Computed values

Formula & Space group & Method & Nearest neighbours (Hg–S) [Å] & Nearest neighbours (Bi–Cl) [Å] \\
\hline
Bi2Hg3S2Cl8 & C2/m, #12 & r2SCAN+rVV10 & 2.39 & 2.61 \\